Simulation summary

| Crystal | Symmetry | Functional | Remark | Result |
|---|---|---|---|---|
| tetragonal ZrCrN | P4/nmm | MACE-MPA-0 (machine-learned potential) | - | conventional cell volume (6 atoms) 74.93 Å³; volume per atom 12.49 Å³ |
| tetragonal HgI | I4/mmm | HSE06+D3 | - | conventional cell volume (8 atoms) 297.7 Å³ |
| trigonal FeTiI4 | P-3m1 | r2SCAN+U | - | conventional cell volume 213.1 Å³; number of formula units Z 1; volume per atom 35.51 Å³ |
| tetragonal SrCaPbSe3 | I4mm | r2SCAN+rVV10 | - | conventional cell volume 342.7 Å³; number of atoms in the cell 12 |
| cubic CaIn2 | Fd-3m | PBEsol | - | conventional cell volume 630.4 Å³; number of atoms in the cell 24 |
| rhombohedral CaY2FeO6 | R-3 | MACE-MPA-0 (machine-learned potential) | - | conventional cell volume (hexagonal axes, Z = 3) 391.8 Å³ |
| cubic UPtCu4 | F-43m | r2SCAN0 | - | conventional cell volume (Z = 4) 332.0 Å³ |
| RbKSeS | P3m1 | r²SCAN | - | conventional cell volume 139.7 Å³; number of formula units Z 1 |
| monoclinic CdZn23Ga24O24N24 | Cm | r²SCAN | - | conventional cell volume (192 atoms) 2260 Å³ |
| orthorhombic Mo3Pt4Co | Cmm2 | r2SCAN+rVV10 | - | conventional cell volume (Z = 2) 234.0 Å³ |
| monoclinic PbTiO3 | C2/m | r²SCAN | - | conventional cell volume 279.4 Å³; number of atoms in the cell 20 |
| hexagonal Ni2SiTe2 | P63/mmc | r2SCAN+rVV10 | - | conventional cell volume 199.2 Å³; number of formula units Z 2 |
| rhombohedral Ir3RuO8 | R-3 | r²SCAN | - | conventional cell volume (hexagonal axes) 350.2 Å³; number of atoms in the cell 36 |
| tetragonal Fe2TlSe2 | I4/mmm | r²SCAN | doubtful: it relaxed to a cell whose proportions differ from the given one's by over 8% | conventional cell volume (10 atoms) 216.8 Å³ |
| tetragonal Sc2Ge2O7 | P41212 | r²SCAN | - | conventional cell volume 508.2 Å³; number of atoms in the cell 44 |
| cubic Ta12Sn3Au | Fm-3 | r²SCAN | - | conventional cell volume (Z = 4) 1173 Å³; volume per atom 18.33 Å³ |